{"compound": "Mg3MnTe4", "space_group": "P-4m2", "system": "at 300 K", "method": "r²SCAN+rVV10", "κ_lat [W/(m K)]": 10, "κ_L (isotopically pure) [W/(m K)]": 11, "lattice thermal conductivity at a grain size of 100 nm [W/(m K)]": 4.4, "phonon thermal diffusivity D_ph [mm²/s]": 8.6, "volumetric specific heat at constant volume [MJ/(m³ K)]": 1.19, "heat-capacity-weighted anharmonic linewidth-to-frequency ratio in percent": 0.97}